Compound, Symmetry, Theory, Frequency ω of the strongest infrared-active mode [1/cm], Integrated IR intensity (strongest peak) [km/mol], Total integrated IR intensity [km/mol], Highest polar LO phonon frequency [1/cm]
LiSr2Fe2N3, C2/c, r2SCAN and HSE06, 607, 1367, 4633, 691